Simulation summary

| compound | symmetry | theory | result |
|---|---|---|---|
| CHfInV | P63mc, hexagonal | r2SCAN | mean Bader basin volume (Hf) 13.9 Å³; mean Bader basin volume (V) 10.6 Å³; mean Bader basin volume (In) 24.8 Å³; mean Bader basin volume (C) 12.8 Å³ |
| MgO6PbTe | P-31c, trigonal | r2SCAN | mean Bader basin volume (Pb) 14.0 Å³; mean Bader basin volume (Mg) 4.4 Å³; mean Bader basin volume (Te) 8.4 Å³; mean Bader basin volume (O) 13.2 Å³ |
| Ca2IrO6Ti | P21/c, monoclinic | r2SCAN | mean Bader basin volume (Ca) 11.2 Å³; mean Bader basin volume (Ti) 6.8 Å³; mean Bader basin volume (Ir) 11.8 Å³; mean Bader basin volume (O) 12.0 Å³ |
| CFY2 | P2/m, monoclinic | r2SCAN | mean Bader basin volume (Y) 18.7 Å³; mean Bader basin volume (C) 21.2 Å³; mean Bader basin volume (F) 13.7 Å³ |
| Cs2F5IMoO4 | Cmc21, orthorhombic | r2SCAN | mean Bader basin volume (Cs) 36.4 Å³; mean Bader basin volume (Mo) 8.8 Å³; mean Bader basin volume (I) 14.9 Å³; mean Bader basin volume (O) 16.8 Å³; mean Bader basin volume (F) 16.5 Å³ |
| Y2Rh3Ga5 | Ibam | r2SCAN | mean Bader basin volume (Y) 15.5 Å³; mean Bader basin volume (Rh) 21.0 Å³; mean Bader basin volume (Ga) 16.4 Å³ |
| ZnGa7Al4 | P-1 | r2SCAN | mean Bader basin volume (Zn) 15.5 Å³; mean Bader basin volume (Ga) 18.3 Å³; mean Bader basin volume (Al) 14.1 Å³ |
| PrRbTe4 | P4/nbm, tetragonal | r2SCAN+rVV10 | mean Bader basin volume (Rb) 29.8 Å³; mean Bader basin volume (Pr) 21.6 Å³; mean Bader basin volume (Te) 42.1 Å³ |
| Ca5Sn4 | C2/m, monoclinic | r2SCAN | mean Bader basin volume (Ca) 16.7 Å³; mean Bader basin volume (Sn) 48.7 Å³ |
| FeSn2Ti6 | P-62m, hexagonal | r2SCAN | mean Bader basin volume (Ti) 13.1 Å³; mean Bader basin volume (Fe) 21.7 Å³; mean Bader basin volume (Sn) 28.8 Å³ |
| Ba4Bi6Se13 | P21/m | r2SCAN+rVV10 | mean Bader basin volume (Ba) 27.2 Å³; mean Bader basin volume (Bi) 24.6 Å³; mean Bader basin volume (Se) 34.7 Å³ |
| Au2TiZn3 | C2/m, monoclinic | r2SCAN | mean Bader basin volume (Ti) 10.9 Å³; mean Bader basin volume (Au) 22.0 Å³; mean Bader basin volume (Zn) 13.9 Å³ |
| GaNiPtTi | F-43m, cubic | r2SCAN | mean Bader basin volume (Ti) 9.2 Å³; mean Bader basin volume (Ni) 13.2 Å³; mean Bader basin volume (Pt) 20.9 Å³; mean Bader basin volume (Ga) 12.4 Å³ |
| CaIn2LaPd4 | P-6m2, hexagonal | r2SCAN | mean Bader basin volume (Ca) 13.6 Å³; mean Bader basin volume (La) 21.8 Å³; mean Bader basin volume (Pd) 23.0 Å³; mean Bader basin volume (In) 21.9 Å³ |
| Pb3(B3O7)(NO3) | Pnma | r2SCAN | mean Bader basin volume (Pb) 25.1 Å³; mean Bader basin volume (B) 1.3 Å³; mean Bader basin volume (N) 5.4 Å³; mean Bader basin volume (O) 14.6 Å³ |
| Ba4GaSi3 | Pmm2 | r2SCAN | mean Bader basin volume (Ba) 31.7 Å³; mean Bader basin volume (Ga) 32.9 Å³; mean Bader basin volume (Si) 34.0 Å³ |
| CaZn2Sb2 | P-3m1 | r2SCAN+rVV10 | mean Bader basin volume (Ca) 14.9 Å³; mean Bader basin volume (Zn) 17.3 Å³; mean Bader basin volume (Sb) 38.0 Å³ |
| MgV5Ru6 | Immm | r2SCAN | mean Bader basin volume (Mg) 4.6 Å³; mean Bader basin volume (V) 9.4 Å³; mean Bader basin volume (Ru) 18.4 Å³ |
| C17H18O3 | P-1, triclinic | r2SCAN+rVV10 | mean Bader basin volume (C) 9.5 Å³; mean Bader basin volume (H) 6.5 Å³; mean Bader basin volume (O) 15.5 Å³ |
| LaEuAu2 | P21/m | r2SCAN | mean Bader basin volume (La) 24.0 Å³; mean Bader basin volume (Eu) 21.6 Å³; mean Bader basin volume (Au) 31.9 Å³ |
| CuI5Li4 | R3m, rhombohedral | r2SCAN+rVV10 | mean Bader basin volume (Li) 4.0 Å³; mean Bader basin volume (Cu) 17.6 Å³; mean Bader basin volume (I) 54.3 Å³ |
| Tc(SO4)2 | C2/c | r2SCAN+rVV10 | mean Bader basin volume (Tc) 11.5 Å³; mean Bader basin volume (S) 3.7 Å³; mean Bader basin volume (O) 15.4 Å³ |
| LiBr·H2O | Cmcm, orthorhombic | r2SCAN | mean Bader basin volume (Li) 3.6 Å³; mean Bader basin volume (O) 17.6 Å³; mean Bader basin volume (H) 2.3 Å³; mean Bader basin volume (Br) 37.6 Å³ |
| Cu2Pd6V | C2/m, monoclinic | r2SCAN | mean Bader basin volume (V) 9.8 Å³; mean Bader basin volume (Pd) 15.6 Å³; mean Bader basin volume (Cu) 11.5 Å³ |
| Fe2La2Mn | C2/m, monoclinic | r2SCAN | mean Bader basin volume (La) 24.9 Å³; mean Bader basin volume (Mn) 20.0 Å³; mean Bader basin volume (Fe) 21.1 Å³ |
| C3H6NNaO4 | P21/c, monoclinic | r2SCAN+rVV10 | mean Bader basin volume (Na) 8.4 Å³; mean Bader basin volume (C) 7.0 Å³; mean Bader basin volume (O) 15.8 Å³; mean Bader basin volume (N) 12.5 Å³; mean Bader basin volume (H) 3.7 Å³ |
| Br2Cl4Cs2W | I4/mmm, tetragonal | r2SCAN+U+rVV10 | mean Bader basin volume (Cs) 35.9 Å³; mean Bader basin volume (W) 13.4 Å³; mean Bader basin volume (Br) 35.7 Å³; mean Bader basin volume (Cl) 30.8 Å³ |
| C6H3B3F9K3 | P-1 | r2SCAN+rVV10 | mean Bader basin volume (K) 19.5 Å³; mean Bader basin volume (B) 1.3 Å³; mean Bader basin volume (C) 11.7 Å³; mean Bader basin volume (H) 6.6 Å³; mean Bader basin volume (F) 15.6 Å³ |
| Ag2Ca3 | Immm, orthorhombic | r2SCAN | mean Bader basin volume (Ca) 18.0 Å³; mean Bader basin volume (Ag) 46.0 Å³ |
| As2InNi7 | I4/mmm, tetragonal | r2SCAN | mean Bader basin volume (Ni) 12.1 Å³; mean Bader basin volume (In) 14.5 Å³; mean Bader basin volume (As) 15.1 Å³ |
| InS2Sc | R-3m, rhombohedral | r2SCAN | mean Bader basin volume (Sc) 10.2 Å³; mean Bader basin volume (In) 25.9 Å³; mean Bader basin volume (S) 27.3 Å³ |
| ISeY | Pmmn, orthorhombic | r2SCAN+rVV10 | mean Bader basin volume (Y) 15.4 Å³; mean Bader basin volume (Se) 37.8 Å³; mean Bader basin volume (I) 51.6 Å³ |